With r2SCAN, we obtain for tetragonal V3Mo4 (space group I4/mmm, tetragonal) (+1.5% equibiaxial strain in (110), other strain components zero) a calculated bandgap energy of 0.00 eV.

Calculations on monoclinic Sr3Ce2ThP6 (space group C2/m, monoclinic) with HSE06 yield a calculated bandgap energy of 1.09 eV.

Calculations on baddeleyite-type HfO2 with HSE06 yield a calculated bandgap energy of 5.69 eV. As measured, it has a band gap of 5.8 eV (monoclinic).

With r2SCAN, we obtain for tetragonal NbFe4P2 (space group P4_2/mnm, tetragonal) a calculated bandgap energy of 0.00 eV.

Calculations on SrAgZn2In (space group Imm2) with HISS yield a calculated bandgap energy of 0.00 eV.

Calculations on cubic CoNi3Si8 (space group Pm-3m, cubic) ([110] axis strained uniaxially by -1.5%) with HISS yield a calculated bandgap energy of 0.00 eV.

Calculations on a (10-10) slab of hexagonal ZrNi2Si (space group P6_3/mmc, hexagonal) (slab thickness = 10.2 Å) with HSE06 yield a calculated bandgap energy of 0.00 eV.

Calculations on orthorhombic Rb2BaNpO5 (space group Immm, orthorhombic) with HSE06 yield a calculated bandgap energy of 4.03 eV.

Calculations on orthorhombic Zr6Ga2CN (space group Amm2, orthorhombic) (superlattice period 2 + 2) with r2SCAN yield a calculated bandgap energy of 0.00 eV.

Calculations on hexagonal Mg2Cu3P (space group P6_3/mmc, hexagonal) with r2SCAN yield a calculated bandgap energy of 0.00 eV.

Calculations on monoclinic Y2ScMg8 (space group C2/m, monoclinic) with r2SCAN yield a calculated bandgap energy of 0.00 eV.

Calculations on monoclinic V3MnFe (space group C2/m, monoclinic) with r2SCAN yield a calculated bandgap energy of 0.00 eV.

Calculations on orthorhombic Y5AgCdBi (space group Fmmm, orthorhombic) with r2SCAN yield a calculated bandgap energy of 0.00 eV.

Calculations on Mo3WO12 (space group Cm) with HSE06 yield a calculated bandgap energy of 2.38 eV.

With HSE12, we obtain for tetragonal ordered Cd0.6Hg0.4Se (space group I-4m2, tetragonal) ([100] axis strained uniaxially by -2%) a calculated bandgap energy of 0.93 eV.

Calculations on monoclinic Li3PmSm2Te6 (space group C2/m, monoclinic) with HSE06 (remark: 4f levels left out) yield a calculated bandgap energy of 1.36 eV.

With LDA, we obtain for Ti3RhPt2 (space group P4/mmm) a calculated bandgap energy of 0.00 eV.

With r2SCAN, we obtain for CrTi2SiC4 (space group P3m1) (on the lattice of WTi2SiC4) a calculated bandgap energy of 0.00 eV.

With HSE06, we obtain for monoclinic AgHfTeO6 (space group C2/c, monoclinic) a calculated bandgap energy of 1.94 eV.

Calculations on monoclinic AgMn2SnCl8 (space group P2/m, monoclinic) with r²SCAN+U yield a calculated bandgap energy of 0.00 eV.

Calculations on Ba3Y2H2O5 (space group Imm2) with HSE06 yield a calculated bandgap energy of 4.80 eV.

With DD-r²SCANH, we obtain for spinel Mg2SiO4 a calculated bandgap energy of 9.19 eV. Measurements on Mg2SiO4 (forsterite, Pnma) find an optical gap of 7.5 eV (single crystal, onset of absorption, possibly excitonic, band gap may be higher, optical transmission).

With EV93, we obtain for orthorhombic BaCdCu2O4 (space group Cmmm, orthorhombic) a calculated bandgap energy of 0.00 eV.

Calculations on triclinic ZnInGaS3Te (space group P1, triclinic) with r²SCAN+D3(BJ) yield a calculated bandgap energy of 1.89 eV.